Formula & Symmetry & Case & Method & Remark & Result \\
\hline
cubic HfVCo$_4$ & F$\bar{4}$3m, cubic & - & DFT-r2SCAN & - & magnetization M 1.19 μB/atom \\
CaHfN2 & I-42d & - & DFT-PBEsol & - & bulk modulus 84 GPa \\
rhombohedral BaTiO$_3$(11$\bar{2}$0) grown on InP(110) & - & - & r2SCAN+rVV10 & - & interfacial work of separation 1.13 J/m²; shortest film–substrate distance 2.21 angstrom; interface dipole (ID) -1.87 eV \\
monoclinic ordered Cd$_{0.5}$Zn$_{0.5}$Te (31$\bar{3}$) & Cm, monoclinic & outermost layer CdZnTe$_2$, subsurface CdZnTe$_2$, from the bulk band edges & DFT-HSE06 & - & surface electron affinity 3.77 eV \\
tetragonal RbNaS & P4/nmm, tetragonal & F on the S site, in the growth regime where the defect forms most readily & r2SCAN+rVV10 with HSE06 band edges & - & formation energy at the VBM for charge state +1 -1.61 eV; formation energy at the VBM for charge state 0 1.11 eV; formation energy at the VBM for charge state -1 4.77 eV \\
monoclinic Sr$_8$PtIn$_2$ & C2/m, monoclinic & - & DFT-r2SCAN & - & bulk modulus 21 GPa \\
orthorhombic SrCaMgP$_2$ (110) & Cmc2$_1$, orthorhombic & film thickness 8.2 Å & TASK & - & E$_{vac}$ − E$_{VBM}$ 2.83 eV \\
cubic SrGd$_2$O$_4$ & Fd$\bar{3}$m, cubic & at 300 kelvin & DFT-r2SCAN & - & 100 × F$_{cubic}$/F$_{harmonic}$ at classical thermal displacements 16; percentage contribution of four-phonon processes to the scattering of heat-carrying phonons 4; percentage contribution of tunneling to thermal conductivity 4 \\
tetragonal ScZrBi & P4/nmm, tetragonal & - & DFT-r2SCAN & - & electron–phonon coupling constant λ 0.46; Σλ_ν/λ for the three lowest phonon branches (ν = 1–3) 35 %; superconducting transition temperature 0.51 K; superconducting critical temperature T$_c$ (anisotropic calculation) 0.56 K; superconducting transition temperature from the McMillan formula 0.64 K; critical temperature T$_c$ estimated with the Allen–Dynes equation 0.65 K \\
orthorhombic ordered In$_{0.8}$Ga$_{0.2}$Sn & Cmmm, orthorhombic & - & DFT-r2SCAN & - & 400–700 nm absorption cross section per volume of a sphere in water in the small-particle limit 4.2 μm²/μm³; 700–1350 nm absorption cross section per volume of a sphere in water in the small-particle limit 1.2 μm²/μm³ \\
ScHf2TaCo8 & R3m & - & DFT-r2SCAN & - & ω$_p$ 2.82 eV; root-mean-square Fermi velocity 2.86 ×10⁵ m/s; figure of merit ρ$_{0λ}$ 19.4 ×10⁻¹⁶ Ω m²; lowest Drude plasma frequency 2.65 eV; Drude plasma energy (maximum over directions) 2.90 eV; product of bulk resistivity and mean free path (ρ$_{0λ}$) along the optimal axis 18.2 ×10⁻¹⁶ Ω m² \\
interface between Ir(111) and SrO(110) & - & - & r2SCAN+rVV10 & this method failed a lab check: a work of adhesion's change between two substrates & interfacial work of separation 1.44 J/m²; metal–substrate work of adhesion W$_a$ (not exceeding 2σ_metal) 1.44 J/m²; Young–Dupré contact angle 120 degrees \\